Calculated properties

fluorite-type CoSi2 [Fm-3m, #225]
functional: r2SCAN
volume of the unit cell: 150.0 Å³
number of formula units Z: 4

rock-salt LuS [Fm-3m, #225]
functional: r2SCAN
volume of the unit cell (8 atoms): 155.3 Å³
volume per atom: 19.41 Å³

C15 TiCo2 [Fd-3m, #227]
functional: CHGNet 0.3.0 (machine-learned potential)
volume of the unit cell (Z = 8): 292.4 Å³

Cu2O [Fd-3m, #227]
functional: r2SCAN
volume of the unit cell: 587.3 Å³
number of formula units Z: 8

PbHgO2 [R-3m, #166]
functional: r2SCAN
volume of the unit cell (hexagonal axes, Z = 3): 248.3 Å³
volume per atom: 20.69 Å³

CoNi2Si6 [Immm, #71]
functional: PBEsol
volume of the unit cell (Z = 2): 229.0 Å³
volume per atom: 12.72 Å³

Nb3Al2 [P4/mbm, #127]
functional: r2SCAN
volume of the unit cell: 171.1 Å³
number of formula units Z: 2

Li2Pt [P6_3/mmc, #194]
functional: PBEsol
volume of the unit cell (Z = 2): 79.08 Å³